When MnBi₂O₆ [P-31m, no. 162] is calculated with PBEsol+U (remark: other calculations of this phase find no net moment), the magnetic moment per formula unit is 3.37 μB.

When MnPt₈ [I4/mmm, no. 139] is calculated with BEEF-vdW, the total spin moment is 4.82 μB per formula unit.

We ran r²SCAN+rVV10 on PbV2O6 [C2/m] and found that its magnetic moment per formula unit is 0.00 μB.

When VSn₂NbS₈ [P2/m, no. 10] is calculated with LAK (remark: another spin order may be lower), the magnetic moment is 1.99 μB/formula unit.

When Na2GaCrO4 [P2/m] is calculated with r²SCAN+U, the net magnetic moment is 0.00 μB/formula unit.

We ran r2SCAN on TiVPt₂ [P4/mmm, no. 123] and found that its magnetic moment per formula unit is 0.00 μB.

We ran r2SCAN on Mn₄AlC₂As [P-6m2, no. 187] (remark: another spin order may be lower) and found that its magnetic moment is 9.03 μB/formula unit.

We ran SOGGA11-X on iron(III) niobate [F222, no. 22] and found that its magnetic moment per formula unit is 0.00 μB.

We ran r2SCAN on BaTh5N6 [C2/m] and found that its net moment is 0.00 μB per formula unit.

When MoNF [P6₃mc, no. 186] is calculated with r²SCAN+D4, the magnetic moment is 0.00 μB per formula unit.

When zinc blende nickel oxide is calculated with PBEsol (remark: another spin order may be lower), the net magnetic moment per formula unit is 1.71 μB.

We ran r2SCAN on Mn₂Ni₂GeSb [I-42d, no. 122] and found that its total spin moment is 7.43 μB/formula unit.

When PtCoNiAl [P4mm, no. 99] is calculated with PW91 (remark: another spin order may be lower), the net magnetic moment per formula unit is 1.36 μB.

We ran WC on FeAu₅ [Cmmm, no. 65] (remark: another spin order may be lower) and found that its net magnetic moment is 3.21 μB/formula unit.

When MgAuGa [P-62m] is calculated with r²SCAN+rVV10, the magnetic moment is 0.00 μB/formula unit.

We ran r²SCAN+rVV10 on C₁₂H₉MnO₃S [P2₁/m, no. 11] and found that its net moment is 0.00 μB per formula unit.